Simulation summary

r²SCAN+rVV10 gives PuZnRbSe3 (space group Cmcm, No. 63) a computed band gap of 0.56 eV.
DD-RSH-CAM with spin-orbit coupling predicts that Ga2Si4O11 (space group P1, No. 1) has a computed band gap of 8.50 eV.
r²SCAN+rVV10 predicts that La4AsP2Te (space group P2/m, No. 10) has a computed band gap of 0.00 eV.
an optimally tuned hybrid with spin-orbit coupling gives BaBi2F8 (space group C2/m) a computed band gap of 6.52 eV.